Computed values

At the TM level, orthorhombic Ti₂MoC₂N [Imm2, #44] shows a volume of the conventional unit cell (Z = 2) of 119.4 Å³.